{"formula": "CeMnAl2", "sg": "Cmcm", "xc": "r²SCAN", "field gradient Vzz (Mn) [×10²¹ V/m²]": 6.85, "field gradient's asymmetry (Mn)": 0.46, "quadrupole coupling size (Mn) [MHz]": 54.7, "highest NQR line (Mn) [MHz]": 15.8, "field gradient Vzz (Al) [×10²¹ V/m²]": 1.00, "field gradient's asymmetry (Al)": 0.21}